First-principles data

formula; symmetry; case; functional; energy of cleavage [J m-2]
Sb2Se3; Pnma; sheet, 1 layer; PET-OMat-S+D3(BJ) (machine-learned potential); 0.53
ordered GaTe0.5Se0.5; #186; 2D form, 3 layers thick; PET-MAD-S 1.6+D3(BJ) (machine-learned potential); 0.30
Bi1 Br6 Sb1; #5; 2D form, 1 layer thick; vdW-DF-cx; 0.21
1T-HfS2; #164; 2D form, 4 layers thick; MACE-MPA-0+D3(BJ) (machine-learned potential); 0.37
Hf4ZrSe10; C2/m; sheet, 2 layers; PBE+D3(BJ); 0.45
Sb2SeTe2; R3m; sheet, 2 layers; PET-OMAD-S+D3(BJ) (machine-learned potential); 0.82
ordered W0.5Mo0.5S2; #59; 2D form, 2 layers thick; SevenNet-l3i5+D3(BJ) (machine-learned potential); 0.56
Se4 Sn1 Zr1; #12; 2D form, 2 layers thick; PBE+D3(BJ); 0.41
3R-GaSe; -; 2D form, 1 layer thick; r2SCAN+D3(BJ); 0.26
1T-Sc2CCl2; -; 2D form, 1 layer thick; rVV10; 0.31
CdI2-type SnSe2; -; 2D form, 2 layers thick; MACE-MPA-0+D3(BJ) (machine-learned potential); 0.39
ordered Sb2S1.5Se1.5; #10; 2D form, 2 layers thick; PET-MAD-S 1.6+D3(BJ) (machine-learned potential); 0.33
Se4 Sn1 Ti1; #12; 2D form, 1 layer thick; LDA; 0.22
In1 Te1; #194; 2D form, 3 layers thick; PBE+D3(BJ); 0.30
CdCl2-type CdBr2; R-3m; sheet, 3 layers; PBE+D3(BJ); 0.21
ordered W0.5Mo0.5Se2; #12; 2D form, 3 layers thick; LDA; 0.30